{"formula": "LaYBiAs", "sg": "R3m, No. 160", "xc": "r²SCAN+rVV10", "highest ν_NQR(As) [MHz]": 4.08}